[r2SCAN+rVV10] trirutile Bi2MgO6(100)/rhombohedral MgCN2(01-12) interface: work of interfacial separation = 1.53 J/m2, shortest interatomic distance across the interface = 1.98 Å, interface dipole = 1.81 eV